Computed values

La2YFeN4 [Pmmm] by r2SCAN -> computed electronic band gap 0.00 eV